First-principles data

According to HISS, orthorhombic HfSn2 in Cmcm has a calculated band-gap energy of 0.00 eV.
According to r²SCAN, beta-osmium tetraphosphide in P-1 (at 300 kelvin) has a lattice thermal conductivity along the a axis of 27 W/m-K, a b-axis lattice thermal conductivity of 28 W/m-K and a κph ∥ c of 27 W/m-K.
At the r²SCAN level, a neutral vacant Nd site (Va_Nd) in monoclinic rubidium neodymium tetraphosphate (RbNdP4O12) in C2/c (Nd-rich chemical potentials) shows an energy of formation with atoms fixed at their unrelaxed positions of 18.97 eV and a change in net magnetisation with 4f moments omitted of 1 μ_B.
At the GGA-PBEsol level, triclinic MgP4O8 in P-1 shows a formation energy per atom of -1.55 eV per atom.
At the PBEsol+DMFT level, tetragonal SrRu2GeAs in I4mm (biaxially strained by +1% in the (001) plane) shows a largest paramagnetic-state d-shell local moment at long times of 0.055 μ_B, a max. d-shell μ_inst of 1.440 μ_B and a quasiparticle mass renormalization of 1.122.
According to r2SCAN+rVV10, rock-salt scandium nitride has a modulus of rigidity (G) of 172 GPa and an E-modulus of 408 GPa.
According to DFT-LDA, SrHOBr in P63mc has a directionally averaged hole effective mass (harmonic mean) of 1.178 m_0.
At the r²SCAN level, trigonal TlScMo2O8 in P-3m1 shows a formation energy per atom of -2.39 eV per atom.
At the HSE level, Al2O3 in R3m shows a calculated lowest direct bandgap of 6.065 eV. When Al2O3 (α (sapphire), R-3c) is measured, the band gap is 8.8 eV.
At the r2SCAN+D3(BJ) level, monoclinic ordered MoS1.75Se0.25 in Cm shows a frequency of the lowest Γ-point optical mode (negative values denote imaginary frequencies) of 30.77 1/cm.
According to r2SCAN+SOC, orthorhombic VNi5Rh2 in Pbam has an orbital magnetic moment of vanadium with spins along c of -0.004 μ_B and a vanadium orbital moment m_orb for S ∥ a of -0.005 μ_B.
According to r2SCAN+rVV10, monoclinic C12H16K2N12O16Zn in C2/m has a formation energy relative to the convex hull of 0.0 meV atom⁻¹, a cohesive energy of 4.90 eV per atom and a mass per unit volume of 2.17 g/cc.
At the PET-OMat-S (machine-learned potential) level, Zn5HgS2Te4 in P3m1 shows a frequency of the lowest Γ-point optical mode (negative values denote imaginary frequencies) of 18.93 1/cm.
At the HSE level, O vacancy in amorphous La2Hf2O7 (mean over sites) (remark: this method failed its lab check; a learned potential made the glass) shows a (-1/-2) charge transition level above the VBM of 4.79 eV, a (-1/-2) charge transition level below the CBM of 0.55 eV, a (0/-2) charge transition level above the VBM of 4.69 eV and a (0/-2) charge transition level below the CBM of 0.64 eV.
According to r²SCAN, TiNiGa in P-62m (-0.5% biaxial strain in the (10-10) plane) has a frequency of the lowest Γ-point optical mode (negative values denote imaginary frequencies) of 130.2 1/cm.
According to r²SCAN, hexagonal Ti4SnC2Sb in P-6m2 has a real part of the relative permittivity at 633 nm of 0.70 and an absorptive part ε2 of the complex permittivity for 633 nm light of 16.
According to PBEsol0, monoclinic LaMoN3 in P21/m has a calculated band-gap energy of 3.04 eV.
According to PBEsol+DMFT, Pt2Ni3 in I4/mmm (on the lattice of Pt2Ag3) has a largest paramagnetic-state d-shell local moment at long times of 0.777 μ_B and a max. d-shell μ_inst of 1.082 μ_B.
According to r²SCAN, Ba2Sr6RhIr in Fm-3m has a site-resolved magnetic moment (Ba) of 0.24 μ_B, a site-resolved magnetic moment (Rh) of 0.21 μ_B and a site-resolved magnetic moment (Ir) of 0.14 μ_B.
At the HSE level, Se vacancy in TlRe3Se4Cl2 in P-1 (site 2i at 0.46 0.86 0.9) shows a (+1/0) charge transition level above the VBM of 0.49 eV and a (+1/0) charge transition level below the CBM of 1.69 eV.
At the r2SCAN+U level, tetragonal CuMg14MnO16 in P4/mmm shows a shortest Mg–O distance of 2.06 Å, a shortest Cu–O distance of 2.09 Å and a shortest Mn–O distance of 2.09 Å.
At the GGA-PBEsol level, tetragonal silicon disulfide in I-42d (biaxially strained by -0.8% in the (100) plane) shows a calculated band-gap energy of 2.84 eV.
According to r2SCAN shifted to the HSE06 gap, CsAc(HF2)2F2 in C2/c has a refractive index in the long-wavelength limit of 1.50, an ε_inf of 2.26, a refractive index n (λ = 589 nm) of 1.51, a long-wavelength refractive-index anisotropy of 0.040, an optical anisotropy Δn (589 nm) of 0.041 and an Abbe's number of 99.
According to r2SCAN+D4, tetragonal Na2HgSiS4 in I-42m (remark: doubtful: it includes the strain energy of another functional's geometry) has a formation energy per atom of -0.93 eV per atom.
At the HSE level, trigonal BaMg2P2 in P-3m1 shows an ε_inf of 7.10, a refraction index of 2.66, an optical birefringence of 0.042, a below-bandgap Fresnel reflectance of 0.206 and an optical polarizability of 19.9 Å³ per formula unit.
According to r²SCAN, monoclinic Na2ZnGeO4 in Pc (at 600 kelvin) has a frequency at which the normalised accumulated lattice thermal conductivity for 100 nm crystallites reaches 50% of 60 1/cm and a frequency at which the normalised accumulated lattice thermal conductivity for 100 nm crystallites reaches 90% of 171 1/cm.
According to GGA-PBEsol, orthorhombic ordered Ti0.75Zr0.25C in Cmmm (lattice fixed to that of Ti3VC4) has a calculated band-gap energy of 0.00 eV.
According to r2SCAN+rVV10 shifted to the HSE06 gap, monoclinic C6H6BFO2 in P21/c has a refractive index in the long-wavelength limit of 1.73, an ε_inf of 2.99, a refractive index n (λ = 589 nm) of 1.77, a long-wavelength refractive-index anisotropy of 0.269, an optical anisotropy Δn (589 nm) of 0.299 and an Abbe's number of 24.
According to MS-B86bl, hexagonal Y3CuAl3Sn2 in P-62m has a formation energy per atom of -0.62 eV per atom.
At the r²SCAN level, rhombohedral Mg2Pt3In2 in R-3m shows a reflectivity at 450 nm of 50 %, a reflectivity at 550 nm of 60 %, a reflectivity at 633 nm of 65 % and a reflectivity at 650 nm of 67 %.
According to GGA-PBEsol, rhombohedral MgRh5 in R32 ((0001) plane strained biaxially by +2.4%, remaining dimensions unchanged) has a frequency of the lowest Γ-point optical mode (negative values denote imaginary frequencies) of 82.95 1/cm.
At the DFT-LDA level, rhombohedral CsInS2 in R-3m shows a frequency of the lowest Γ-point optical mode (negative values denote imaginary frequencies) of 61.04 1/cm.